Simulation summary

With DFT-r2SCAN, we obtain for Mg1 Mo3 N4 (R-3m) a unit cell volume (hexagonal axes) of 235.4 Å³, a number of atoms in the cell of 24 and a volume per atom of 9.810 Å³.

With DFT-r2SCAN, we obtain for BaMg2O3 (Immm) a cell volume V of 158.6 Å³, a number of formula units Z of 2 and a volume per atom of 13.22 Å³.

With DFT-r2SCAN, we obtain for Cu2 F10 Zr1 (P-6m2) a cell volume (Z = 3) of 525.7 Å³.

Calculations on B20 PtAl (P213) with DFT-PBEsol yield a unit cell volume of 115.4 Å³, a number of formula units Z of 4 and a volume per atom of 14.43 Å³.

With MACE-MPA-0 (machine-learned potential), we obtain for ordered Hf0.25Zr0.75MoN (I4mm) a volume of the unit cell (24 atoms) of 324.6 Å³.

With DFT-r2SCAN, we obtain for Cu1 Ga1 Zr1 (P63/mmc) a cell volume V (6 atoms) of 98.88 Å³.

Calculations on Cs1 F6 Ni1 Zn1 (Imma) with PBE+U yield a conventional cell volume of 572.0 Å³ and a number of formula units Z of 4.

Calculations on Bi1 Cu1 O1 Te1 (P4/nmm) with DFT-PBEsol yield a volume of the conventional unit cell (8 atoms) of 152.3 Å³.

With LAK, we obtain for Zr2SnC MAX phase (P63/mmc) a unit cell volume of 149.3 Å³ and a number of atoms in the cell of 8.

With r2SCAN+rVV10, we obtain for vacancy-ordered double perovskite Cs2HfI6 a cell volume V of 1553 Å³, a number of atoms in the cell of 36 and a volume per atom of 43.13 Å³.

With r2SCAN+rVV10, we obtain for Cl3 F12 In2 P3 (R3) a unit-cell volume (hexagonal axes) of 1181 Å³ and a number of atoms in the cell of 60.

Calculations on Mo4As5P (Cm) with DFT-r2SCAN yield a cell volume V of 348.8 Å³ and a number of formula units Z of 2.

Calculations on Fe6PdSn4 (R-3m) with PET-OMat-S (machine-learned potential) yield a volume of the conventional unit cell (hexagonal axes, Z = 3) of 526.2 Å³.

Calculations on O8 Si1 Sn3 (Cmmm) with DFT (LDA) yield a cell volume of 257.6 Å³ and a number of formula units Z of 2.

With DFT-PBEsol, we obtain for VSi2 (Pnma) a cell volume V of 159.4 Å³ and a number of atoms in the cell of 12.

Calculations on Ge2 Se1 Sn4 Te5 (P3m1) with DFT-PBE yield a unit cell volume (Z = 1) of 366.2 Å³ and a volume per atom of 30.52 Å³.

Calculations on Pd7 Pt3 (C2/m) with DFT-r2SCAN yield a conventional cell volume of 299.7 Å³ and a number of formula units Z of 2.

Calculations on D019 Zr3Al with PET-OMAD-S (machine-learned potential) yield a volume of the conventional unit cell (Z = 2) of 163.5 Å³.

With DFT-r2SCAN, we obtain for Co9 Fe1 (P4/m) a unit cell volume of 109.1 Å³, a number of formula units Z of 1 and a volume per atom of 10.91 Å³.

With DFT-r2SCAN, we obtain for Ce1 N2 Sr1 (Pmmn) a unit cell volume of 137.5 Å³ and a number of formula units Z of 2.

Calculations on F8 Lu1 Sr1 Y1 (C2) with DFT-PBEsol yield a unit cell volume (22 atoms) of 281.6 Å³ and a volume per atom of 12.80 Å³.

Calculations on SnH4 (I-43m) with rev-vdW-DF2 yield a unit cell volume of 168.9 Å³ and a number of atoms in the cell of 10.

With MACE-MPA-0 (machine-learned potential), we obtain for Mo5 Ta1 Ti1 (Fmm2) a conventional cell volume (Z = 4) of 451.8 Å³.

With DFT-r2SCAN, we obtain for Co1 Ir1 Sn1 Ti1 (I-4m2) a cell volume V of 118.2 Å³ and a number of formula units Z of 2.

Calculations on Cu2 In1 Ni1 (P4/nmm) with DFT-HSE06 yield a unit cell volume of 109.6 Å³, a number of formula units Z of 2 and a volume per atom of 13.70 Å³.

Calculations on C1 Si1 Ta1 Zr1 (R3m) with DFT-PBEsol yield a cell volume V (hexagonal axes, Z = 3) of 176.5 Å³.

Calculations on Sc2Zr3N4 (P-3m1) with DFT-PBEsol yield a unit cell volume of 115.7 Å³, a number of atoms in the cell of 9 and a volume per atom of 12.86 Å³.

With DFT (LDA), we obtain for Co1 Ge3 La1 (I4mm) a unit cell volume of 178.0 Å³, a number of atoms in the cell of 10 and a volume per atom of 17.80 Å³.

Calculations on Ge1 Pt2 Si1 (Pmc21) with DFT-PBE yield a unit cell volume of 128.8 Å³, a number of formula units Z of 2 and a volume per atom of 16.10 Å³.

Calculations on Al1 Cl3 (P21/c) with r2SCAN+rVV10 yield a volume of the unit cell of 424.6 Å³ and a number of atoms in the cell of 16.

Calculations on BeIBr (Pmm2) with rev-vdW-DF2 yield a unit cell volume of 82.89 Å³, a number of atoms in the cell of 3 and a volume per atom of 27.63 Å³.

With PET-OMat-S (machine-learned potential), we obtain for Au5 Pd3 (P4mm) a conventional cell volume (Z = 1) of 135.2 Å³.